DFT results

r2SCAN+U gives SrMnSbO₆ [P312, No. 149] (at 600 K) a wavenumber below which modes carry 50% of the heat in a polycrystal with 100 nm grains of 65 cm⁻¹ and a wavenumber below which modes carry 90% of the heat in a polycrystal with 100 nm grains of 165 cm⁻¹.
DFT (r2SCAN) gives MgZn2SeTe2 [Imm2] (+4.5% shear strain between [100] and [010]) (remark: without LO-TO splitting) a highest Γ-point phonon frequency of 272 cm⁻¹.